DFT results

- NpPdNiO₆ in P3̄1c: r2SCAN+U mean electron effective mass 4.20 electron masses
- VUC₂ in Pnma, uniaxial strain ε = +2.25% along [001]: HISS density of states within about 0.4 eV of the Fermi level 0.486 states/eV per atom
- SnCdPb₂S₄ in R3̄m: r²SCAN formation energy -0.62 eV per atom
- PaCdRb₂Se₄ in P2/m: r2SCAN+rVV10 electron mass (at 16° from [101]) 16 m_e
- GaLiCo₄Ge₂ in P4/mmm: GGA-PBEsol volume 11.2 Å³ per atom
- C₁₃H₁₀N₄S₅ in C2: HSE06+D3(BJ) calculated smallest direct gap 1.235 eV
- AuAgY in Cmcm: r²SCAN interband ε2 (0.5 eV) 14, interband ε2 (0.75 eV) 9.9, interband ε2 (1 eV) 10, interband ε2 (1.25 eV) 15, interband ε2 (1.5 eV) 21, interband ε2 (2 eV) 19
- ZnPdYLa in Amm2: r²SCAN electron-phonon coupling constant λ 0.817, electrons' mean free path at 300 K 2.029 nm
- AlScPAs in R3m, +1% (112̄0) biaxial strain: GGA-PBEsol lowest optical phonon at the zone centre (negative if imaginary) 21.97 cm⁻¹, mean electronic relative permittivity 9.394, long-wavelength refractive index (mean over directions) 3.065
- Sc₄NCl₆ in Pbam: r²SCAN wavelength (dip in reflectance) 460 nm, reflectance (dip in reflectance) 13 %
- Ru₂Ti₃O₁₁ in C2/c: HSE06, on the structure from r2SCAN, of the electrons alone, at long wavelengths refractive index 3.161, birefringence 0.786
- NdCoSi3 in I4mm: r²SCAN rms displacement along one axis at 298 K (Nd) 0.070 Å, rms displacement along one axis at 298 K (Co) 0.063 Å, rms displacement along one axis at 298 K (Si) 0.080 Å
- Pt₄CoMn₄Fe in Amm2: PET-OMat-S (machine-learned potential) highest zone-centre vibration of the computed cell 268.6 cm⁻¹, energy of mixing from FeCo5Pt4 and FeMn5Pt4 in the Amm2 structure -10.76 meV/atom
- PdSc in Pm3̄m: r²SCAN density 7.03 g/cm³, energy above competing phases -66 meV/atom, cohesive energy 4.97 eV/atom, states at Fermi level 0.60 per eV per atom
- germanium(II) oxide (GeO) in Pca2₁, for T = 600 K: r2SCAN+rVV10 cubic forces at classical thermal displacements percent of harmonic 24, four phonon percent of heat carrying phonons scattering 13, tunnelling percent of conductivity 3
- Ag₂Ca₃Sr₂ in C2/m, (201̄) surface plane, top layer Sr, then Sr: r²SCAN work function 2.61 eV
- PtS in P42/mmc, S 2p3/2 core level: HSE binding energy from the valence band top 161.65 eV
- In0.892Al0.108P in F-43m, random alloy: r2SCAN+rVV10 mixing energy 4.0 meV/atom, interaction parameter 0.083 eV per shared site, density 4.55 g/cm³, volume above Vegard's law -0.2 %
- lapieite (NiCuSbS₃), europium incorporated on the antimony sublattice: r2SCAN with HSE06 band edges unpaired electrons (charge 0) 6, unpaired electrons (charge -1) 7
- Mg on Si(111): r²SCAN interface energy 0.419 J/m²
- Sc2AuAl in Amm2: r²SCAN permittivity at 633 nm (ε1) -2.6, permittivity at 633 nm (ε2) 13
- RhCeNaH₆ in F4̄3m: r²SCAN volume 10.7 Å³ per atom
- Ti₂Zr in Cmcm: r²SCAN formation energy 0.07 eV per atom
- In₅Mg₂ in C2/c: r²SCAN width of hyperbolic range 0.00 eV, mean interband ε2 from 800 to 2500 nm 94